{"formula": "Ti₂Ru₂C₃", "sg": "C2/m, No. 12", "xc": "PBEsol", "Debye temperature from elastic wave velocities [K]": 556.8}
{"formula": "LaAgAl₅", "sg": "P4/mmm, No. 123", "xc": "r2SCAN", "La 5d orbital occupancy per atom": 2.9, "centroid of the occupied La 5d PDOS (EF = 0) [eV]": -2.73, "La 4f orbital occupancy per atom": 0.2, "centroid of the occupied La 4f PDOS (EF = 0) [eV]": -1.23, "Ag 4d orbital occupancy per atom": 9.6, "centroid of the occupied Ag 4d PDOS (EF = 0) [eV]": -6.64}
{"formula": "Y₅Nb₂O₁₂(112̄)", "sg": "C2/m, No. 12", "case": "O-terminated, with NbO₄, O and 2 Y beneath", "xc": "r2SCAN", "mean in-plane tensile surface stress [N/m]": 1.7}
{"formula": "Na₂ZnSi₂O₆", "sg": "Fdd2, No. 43", "xc": "r2SCAN", "max. EO coefficient rij [pm/V]": 1.01, "maximum electro-optic figure of merit n³r [pm/V]": 3.98, "largest electro-optic n³r normalised to the permittivity along the field [pm/V]": 0.57}
{"formula": "CdSnSbP", "sg": "I2₁2₁2₁, No. 24", "xc": "HSE06 + SOC", "intrinsic electrical conductivity in the a direction divided by the relaxation time at 300 K [×10¹⁸ per Ω m s]": 0.0027, "intrinsic electrical conductivity in the a direction divided by the relaxation time at 600 K [×10¹⁸ per Ω m s]": 0.12, "intrinsic electrical conductivity in the a direction divided by the relaxation time at 900 K [×10¹⁸ per Ω m s]": 0.54, "undoped electrical conductivity over relaxation time along the b axis at 300 K [×10¹⁸ per Ω m s]": 0.0022, "undoped electrical conductivity over relaxation time along the b axis at 600 K [×10¹⁸ per Ω m s]": 0.11, "undoped electrical conductivity over relaxation time along the b axis at 900 K [×10¹⁸ per Ω m s]": 0.48}
{"formula": "ZrGeTe", "sg": "P4/nmm, No. 129", "case": "hole carriers", "xc": "r2SCAN + SOC", "remark": "The undoped crystal's own electrons and holes change the coefficient by 10 μV/K or more up to 10²¹ per cm³ at 300 K, up to 10²¹ at 600 K and up to 10²¹ at 900 K, and the second set's often at heavier doping and lower temperature too. Those values, of which some even have their sign reversed, hang on the overlap, and on giving electrons and holes the same relaxation time. r2SCAN can close a real gap. HSE06 gives these bands no gap", "Seebeck coefficient at 600 K and a carrier concentration of 1e+21 cm⁻³ [μV/K]": -1}
{"formula": "V3In2Sn5", "sg": "Pmc21", "xc": "r2SCAN", "volume [Å^3/atom]": 22}
{"formula": "Pb₃GeO₅", "sg": "P2₁, No. 4", "xc": "PBEsol", "theoretical density [g/cm^3]": 8.54, "decomposition energy ΔEd (compound minus competing phases) [meV per atom]": -2}